r2SCAN shifted to the HSE06 gap gives CeO6PbTe (P-31c) a refractive index in the long-wavelength limit of 2.07, an electronic dielectric constant of 4.28, a refractive index n (λ = 589 nm) of 2.15, a long-wavelength refractive-index anisotropy of 0.145, a birefringence value (Δn) at λ = 589 nm of 0.164 and an Abbe number Vd of 17.
DFT (r2SCAN) predicts that Cu2RuTa (I4/mmm) has a distance between nearest copper atoms of 2.57 Å and a nearest-neighbour bond length d(Ta–Ru) of 2.57 Å.
SOGGA gives N2OTaY (Pmc21) (pressure: 20 GPa) a harmonic average of the effective mass of holes over crystal directions of 0.609 m₀.
r2SCAN with HSE06 band edges gives the As vacancy (V_{As}) in As2CuGa3Se2 (P-4m2) (under the most favorable growth conditions for the defect) (remark: further charges may be stable) a formation energy (EF = Eg/2) of 2.79 eV.
DFT (r2SCAN) predicts that HfRhAu2 (P4/nmm) has an E_f of -0.63 eV per atom.
hybrid DFT (HSE06) gives Ga2O7Si2 (C2/c) a total magnetic moment per atom of 0.00 μB/atom.
mBEEF predicts that CGa2Lu4 (I4/mmm) has an E_f of -0.47 eV per atom.
DFT (r2SCAN) gives Mg3Au4In (P4/mmm) an elastic stiffness constant C11 of 152 GPa, an elastic stiffness constant C12 of 46.2 GPa, an elastic stiffness constant C13 of 87.4 GPa, an elastic stiffness constant C33 of 113 GPa, an elastic stiffness constant C44 of 47.2 GPa and an elastic stiffness constant C66 of 9.9 GPa.
r2SCAN shifted to the HSE06 gap predicts that AsAuSi (C2) has a refractive index in the long-wavelength limit of 4.25, an electronic dielectric constant of 18.0, a refractive index n (λ = 589 nm) of 4.94, a long-wavelength refractive-index anisotropy of 1.026, a birefringence value (Δn) at λ = 589 nm of 1.345 and an E_onset (direct absorption, α = 1/μm) of 1.16 eV.
r2SCAN+rVV10 predicts that Bi6CaY5 (C2/m) has a theoretical band gap including spin-orbit coupling of 0.00 eV.
TM predicts that Al3As2Ga2N3 (Imm2) has a theoretical Eg of 0.00 eV.
hybrid DFT (HSE06) predicts that NpO8PbY2 (Cmmm) has a theoretical Eg of 2.97 eV.